DFT results

* 3R-molybdenum disulfide: LDA unit cell volume (hexagonal axes) 151.4 Å³, number of atoms in the cell 9
* AgInSnSe4 in I-4: PBEsol cell volume 380.6 Å³, number of atoms in the cell 14
* MoIr₃ in I4/mmm: r2SCAN conventional cell volume (Z = 2) 116.2 Å³
* Y₂Sc₃InN₆ in P3m1: SevenNet-l3i5 (machine-learned potential) unit-cell volume (12 atoms) 154.4 Å³, volume per atom 12.87 Å³
* Hf₄PtZn in P4/mmm: PBEsol conventional cell volume 113.5 Å³, number of formula units Z 1, volume per atom 18.92 Å³
* CuRhS₂ in R3̄m: optB88-vdW cell volume (hexagonal axes, Z = 3) 223.6 Å³, volume per atom 18.63 Å³
* GeSi₂C₂Sn in Cm: PET-OMAD-S (machine-learned potential) cell volume V (12 atoms) 180.0 Å³, volume per atom 15.00 Å³
* AlPt₅P in P4/mmm: HSE06 volume of the unit cell (7 atoms) 103.7 Å³, volume per atom 14.82 Å³
* Zn2ScAl3O8 in R-3m: HSE06 cell volume V (hexagonal axes, Z = 3) 421.0 Å³
* TiWAl₆ in P4/mmm: r2SCAN volume of the unit cell (Z = 1) 121.0 Å³, volume per atom 15.13 Å³
* Ge2BiSbTe5 in Cm: SevenNet-0 (machine-learned potential) conventional cell volume (Z = 2) 599.8 Å³
* cadmium orthosilicate in Pnma: r2SCAN volume of the conventional unit cell 366.0 Å³, number of atoms in the cell 28, volume per atom 13.07 Å³
* Sr2Bi2O7 in Imma: r2SCAN cell volume 666.7 Å³, number of atoms in the cell 44, volume per atom 15.15 Å³
* rock-salt lithium fluoride: PET-OMAD-S (machine-learned potential) unit cell volume (8 atoms) 64.13 Å³
* Ta₂Cr₃Ru in R3̄m: MS0 volume of the conventional unit cell (hexagonal axes, Z = 3) 248.6 Å³
* Sn4S7O in P1: MACE-MPA-0+D3(BJ) (machine-learned potential) cell volume 246.6 Å³, number of formula units Z 1
* VMo₃STe₇ in P3m1: rev-vdW-DF2 unit cell volume 290.3 Å³, number of atoms in the cell 12
* Nb₁₁Os in Immm: GFN1-xTB (tight binding) cell volume V 440.0 Å³, number of formula units Z 2
* KHTe in P2₁/m: HSE06 unit cell volume 190.7 Å³, number of atoms in the cell 6
* SrTi₃O₇ in P2₁/m: r2SCAN cell volume 269.2 Å³, number of atoms in the cell 22
* Ca₂PtCu₃ in R3̄m: PET-OMat-S (machine-learned potential) conventional cell volume (hexagonal axes) 317.6 Å³, number of formula units Z 3, volume per atom 17.64 Å³
* Ti₇N in R3̄: r2SCAN unit cell volume (hexagonal axes, 24 atoms) 376.6 Å³, volume per atom 15.69 Å³
* ZnPt₂Si₂ in C2/m: WC unit cell volume 160.8 Å³, number of atoms in the cell 10
* Zr₂IrCo in P4/mmm: PET-OMat-S (machine-learned potential) unit cell volume (Z = 1) 69.15 Å³